Simulation summary

| Compound | Symmetry | Theory | Result |
|---|---|---|---|
| CaAgSb | #62 | HSE06 hybrid DFT | unit cell volume 301.9 Å³; number of atoms in the cell 12; volume per atom 25.16 Å³ |
| Li3In2GaSn3 | #44 | r2SCAN meta-GGA | unit cell volume (Z = 2) 433.4 Å³ |
| AcIrSbO | #129 | r2SCAN meta-GGA | unit cell volume (Z = 2) 171.4 Å³ |
| AgNi8In3 | R3m | r2SCAN meta-GGA | unit cell volume (hexagonal axes) 480.1 Å³; number of formula units Z 3; volume per atom 13.34 Å³ |
| ZnO | P63/mmc | vdW-DF-cx | unit cell volume 55.45 Å³; number of atoms in the cell 4 |
| hexagonal cadmium telluride | - | r2SCAN meta-GGA | unit cell volume (4 atoms) 141.1 Å³ |
| Ba2CdB2O6 | #12 | SCAN+rVV10 | unit cell volume (22 atoms) 295.9 Å³; volume per atom 13.45 Å³ |
| SrMnZnF6 | P-31c | PBE+U | unit cell volume (Z = 2) 276.7 Å³; volume per atom 15.37 Å³ |
| CuCoIn2Se5 | #6 | r²SCAN+rVV10 | unit cell volume 433.1 Å³; number of formula units Z 2 |
| Ca2Zn3S4Se | #119 | DFT (PBEsol) | unit cell volume (20 atoms) 472.2 Å³; volume per atom 23.61 Å³ |
| Y6SiGe5 | #5 | r2SCAN meta-GGA | unit cell volume 540.7 Å³; number of atoms in the cell 24; volume per atom 22.53 Å³ |
| CoTlCrO4 | #74 | PBE+U | unit cell volume (Z = 4) 348.0 Å³ |
| MgRu2P | Cmcm | DFT (PBEsol) | unit cell volume (Z = 4) 226.0 Å³; volume per atom 14.12 Å³ |
| rutile MgF2 | P42/mnm | MACE-MPA-0 (machine-learned potential) | unit cell volume 68.53 Å³; number of formula units Z 2 |
| Zn2SnSiSb4 | #82 | PET-MAD-S 1.6 (machine-learned potential) | unit cell volume 470.1 Å³; number of formula units Z 2; volume per atom 29.38 Å³ |
| 2H-germanium | - | DFT (PBEsol) | unit cell volume 91.16 Å³; number of atoms in the cell 4 |
| ZrPCl | #115 | DFT (PBEsol) | unit cell volume 124.9 Å³; number of formula units Z 2 |
| CuPt-ordered GaInAs2 | - | DFT (PBE) | unit cell volume (hexagonal axes) 320.2 Å³; number of formula units Z 3 |
| NaYIn2I6 | #146 | SevenNet-0 (machine-learned potential) | unit cell volume (hexagonal axes, 30 atoms) 1338 Å³ |
| Cu3NiO4 | #2 | r²SCAN+U | unit cell volume (16 atoms) 159.0 Å³ |
| Ni5PbAs | #123 | PET-OMat-S (machine-learned potential) | unit cell volume 95.18 Å³; number of atoms in the cell 7 |
| CoNi3Al2 | #99 | DFT (PBEsol) | unit cell volume (Z = 1) 67.11 Å³ |
| carbon ditelluride | #60 | PET-OMAD-S+D3(BJ) (machine-learned potential) | unit cell volume 296.7 Å³; number of atoms in the cell 12; volume per atom 24.73 Å³ |
| Zr2TiVN4 | #156 | r²SCAN+SOC | unit cell volume 84.36 Å³; number of atoms in the cell 8 |